With HSE06, we obtain for Sr2P2S6 (space group P2_1/c, no. 14) a magnetic moment per formula unit of 0.00 μB. With HSE06, we obtain for Pd5Ni (space group C2/m, no. 12) a magnetic moment of 2.93 μB/formula unit. With HSE06, we obtain for MnFeCo6 (space group I4/mmm, no. 139) (remark: another spin order may be lower) a total magnetic moment of 17.83 μB/formula unit. With r2SCAN+U, we obtain for Y7AlW8O32 (space group Fmmm, no. 69) (remark: the magnetic order is undecided) a magnetic moment of 4.00 μB/formula unit. Calculations on CdSn2As2 (space group P4/mmm, no. 123) with r2SCAN+rVV10 yield a total spin moment per formula unit of 0.00 μB. With r²SCAN, we obtain for La2Th2O7 (space group R-3m, no. 166) a net moment per formula unit of 0.00 μB. Calculations on BaMnPF (space group P4/nmm, no. 129) with r²SCAN (remark: other calculations of this phase find no net moment) yield a magnetic moment of 4.85 μB/formula unit. Calculations on HfNbAlC (space group P-3m1, no. 164) with r²SCAN yield a net magnetic moment of 0.00 μB per formula unit. Calculations on BaCeO3 (space group Imma, no. 74) with r²SCAN yield a net moment per formula unit of 0.00 μB. With revTPSS, we obtain for fluorite-type CoSi2 (space group Fm-3m, no. 225) a total spin moment of 0.00 μB/formula unit. With r2SCAN+U, we obtain for Cu3MgSi4O12 (space group Pmc21) a net magnetic moment of 0.00 μB/formula unit. With LDA, we obtain for Ta3Fe2 (space group I4/mmm, no. 139) (remark: another spin order may be lower) a magnetic moment of 3.01 μB per formula unit. Calculations on KTl3F6 (space group R-3, no. 148) with HSE06 yield a net magnetic moment per formula unit of 0.00 μB. Calculations on NiAs-type CrSb (space group P63/mmc) with MS2 (remark: other calculations of this phase find no net moment) yield a net magnetic moment per formula unit of 2.81 μB. With HSE06, we obtain for CsClO4 (space group P-43m, no. 215) a total spin moment of 0.00 μB/formula unit. With LDA, we obtain for CoFe (space group C2/c, no. 15) (remark: another spin order may be lower) a magnetic moment of 4.50 μB/formula unit.